DFT results

monoclinic Ba2Sc2O5 (C2/c)
functional: r²SCAN
elastic tensor component C46: 7.5 GPa